[DFT (PBEsol)] tetragonal BaPa₂O₆ (P4/mmm, no. 123): ρ_calc = 7.18 g/cm^3
[r2SCAN+rVV10] LiInI (P-1): average volume per atom = 28.5 Å3/atom